Simulation summary

BiCoSe (No. 31) / r²SCAN / electrons per atom (filled shells, Se 4p): 4.5 / band centre from the Fermi level (filled shells, Se 4p): -4.09 eV
C7H11MnN2O4P (P21) / r2SCAN+rVV10 / mean spins with what they induce (Mn): 5 μB
Ba3UZr2O9 (No. 164) / r2SCAN+U / hole mass (in the ab plane): 3.0 m_e
La2TaPt4Ge3 (No. 115) / r²SCAN / mean interband ε2 from 800 to 2500 nm: 22
C3H3N7S3 (No. 2), at 1.5 GPa / rVV10 (remark: doubtful) / hole mass (harmonic mean over directions): 3.222 m_e
wolframite-type MgWO4 / HSE06 / computed smallest direct gap: 5.039 eV [measured: band gap 4.06 eV (wolframite, direct, optical absorption)]
RuRhAl (No. 63) / r²SCAN / lowest optical phonon at the zone centre (negative if imaginary): -80.08 cm⁻¹
Rb3K3Cd6AsP5 (P31m) / MS0 (remark: doubtful: it includes the strain energy of another functional's geometry) / energy of formation: -0.38 eV per atom
Ag2CdSiS4 (Pmn21) / r2SCAN with HSE06 band edges / p type limit above valence band: 0.16 eV / n type limit below conduction band: 0.87 eV
ordered Mg0.5Hg0.5SnTe2 (No. 10) / HSE12s / computed band gap: 0.00 eV
ordered In0.75Al0.25P0.75As0.25 (No. 8), on the lattice of In3AlP3Sb / r²SCAN / lowest optical phonon at the zone centre (negative if imaginary): 56.38 cm⁻¹
1T-SnSeS, Se-site N / r2SCAN+rVV10 with HSE06 band edges / zero phonon line (hole capture at charge -1): 0.87 eV
MgNb2O2F8 (No. 12) / rVV10 (remark: doubtful) / hole mass (harmonic mean over directions): 5.780 m_e
La6Ir4Pd (I-42m) / r²SCAN / interband ε2 (0.5 eV): 56 / interband ε2 (0.75 eV): 39 / interband ε2 (1 eV): 24 / interband ε2 (1.25 eV): 21 / interband ε2 (1.5 eV): 19 / interband ε2 (2 eV): 22
ZnGa4As4S (No. 160), neutral vacant S site, S-rich / r²SCAN / unrelaxed formation energy: 4.21 eV / change of net moment: 0.0 μB
Li4WO5 (No. 2) / r²SCAN / electron Frohlich coupling: 5.48 / electron polaron binding: 480 meV / mean longitudinal polar phonon: 80 meV